Simulation summary

Within DFT-r2SCAN, W2O3N2 [P2/c] is found to have a unit cell volume (Z = 2) of 186.9 Å³.

InGa3Al3Sb7 [R3m] was studied in PET-OMat-S+D3(BJ) (machine-learned potential), where its unit cell volume (hexagonal axes) equals 1252 Å³ and its number of atoms in the cell equals 42.

Within DFT-r2SCAN, Li2FeCrS4 [P2/m] is found to have a unit cell volume of 127.8 Å³ and a number of atoms in the cell of 8.

Within PET-MAD-S 1.6 (machine-learned potential), Li3Sb [Fm-3m] is found to have a unit cell volume (16 atoms) of 279.3 Å³ and a volume per atom of 17.46 Å³.

the gallium arsenide GaAs [P63/mmc, no. 194] was studied in BLYP, where its unit cell volume equals 87.97 Å³, its number of atoms in the cell equals 4 and its volume per atom equals 21.99 Å³.

Within DFT-r2SCAN, the copper antimonide Cu3Sb [P63/mmc, no. 194] is found to have a unit cell volume (8 atoms) of 116.6 Å³.

Within r2SCAN+U, the cobalt iron vanadium oxide CoFe3V2O10 [C2, no. 5] is found to have a cell volume of 780.2 Å³ and a number of atoms in the cell of 64.

Ga2Te3 [I-42d] was studied in r2SCAN+rVV10, where its volume of the conventional unit cell equals 1235 Å³, its number of atoms in the cell equals 40 and its volume per atom equals 30.88 Å³.

quartz-type AlAsO4 was studied in MACE-MPA-0 (machine-learned potential), where its unit cell volume equals 266.4 Å³ and its number of formula units Z equals 3.

Ir4Co [I4/m] was studied in AM05, where its unit-cell volume (10 atoms) equals 132.9 Å³.

Within DFT-PBEsol, Sn3GeSi2 [C2221] (remark: doubtful: it relaxed to a cell whose proportions differ from the given one's by over 8%) is found to have a cell volume (24 atoms) of 658.4 Å³.

Within DFT-r2SCAN, Ir3Zn2Al2 [I4/mmm] is found to have a unit cell volume (Z = 2) of 188.0 Å³ and a volume per atom of 13.43 Å³.

B20 CrSi was studied in DFT-PBEsol, where its volume of the conventional unit cell (Z = 4) equals 94.03 Å³.

Within DFT-r2SCAN, Ga5PBi3Sb [Imm2] is found to have a unit cell volume of 575.1 Å³ and a number of formula units Z of 2.

CsLaIrH5 [P4/nmm] was studied in DFT-r2SCAN, where its conventional cell volume (Z = 2) equals 267.7 Å³ and its volume per atom equals 16.73 Å³.

the tin lead germanide SnPbGe2 [Pmc21, no. 26] was studied in HSE12, where its unit cell volume (Z = 2) equals 238.9 Å³.